Simulation summary

The point defect N_i in monoclinic ordered W0.6875Mo0.3125 [Pm, no. 6] was studied in DFT (r2SCAN), where its interstitial nitrogen binding energy equals -0.95 eV, its relaxation volume of one N interstitial equals 7.4 Å3 and its net cell magnetic moment change ΔM for one added N atom equals 0.00 μ_B.